1. Ta3Au2Se (P4/nmm): r2SCAN+rVV10 net magnetic moment 0.00 μB/formula unit
2. monoclinic Cl1 Ir1 Te1 (C2/m): r2SCAN+rVV10 net magnetic moment 0.00 μB/formula unit
3. cubic Co3 In1 (Pm-3m): r²SCAN net magnetic moment 4.86 μB/formula unit
4. hexagonal B8 Lu1 Ta3 (P6/mmm): r²SCAN net magnetic moment 0.00 μB/formula unit
5. monoclinic As2 Ba2 O11 Te1 Zn2 (P21/c): PBE0 net magnetic moment 0.00 μB/formula unit
6. orthorhombic Cr1 Mg1 O4 Rh1 (Imma): r2SCAN+U net magnetic moment 0.00 μB/formula unit
7. tetragonal Al1 C1 Fe1 Mn2 (P4/mmm): r²SCAN net magnetic moment 0.00 μB/formula unit
8. tetragonal Ir1 Mg2 Pt9 (P4/mmm): LDA (remark: doubtful) net magnetic moment 0.00 μB/formula unit
9. orthorhombic Al1 Gd2 Ge1 Ni8 (Immm): GGA-PBEsol (remark: another spin order may be lower) net magnetic moment 14.15 μB/formula unit
10. orthorhombic Ba2 In1 Se5 Y1 (Cmc21): r²SCAN net magnetic moment 0.00 μB/formula unit
11. Co9Ga8Ge2 (R-3m): r²SCAN net magnetic moment 2.11 μB/formula unit
12. tetragonal cerium(III) arsenate (CeAsO4) (I41/amd): r2SCAN+U net magnetic moment 0.00 μB/formula unit